Calculated properties

In the lab, CaHfO3 (Pnma) shows a formation enthalpy of -433 kcal/mol (298 K). MACE-MPA-0 (machine-learned potential) gives CaHfO3 [R3c] a ΔEf of -3.55 eV atom⁻¹. r2SCAN+rVV10 predicts that Ba₄Tb₂Cd₃S₁₀ [No. 36] has a splitting of the top two valence bands of 0.00 eV. r2SCAN+U predicts that CrTiSbO6 [P42nm] has a magnetic moment of 0.00 Bohr magnetons per atom. r2SCAN predicts that Sc₅O₅N [No. 12] has a density of states at the Fermi level of 0.25 per eV per atom.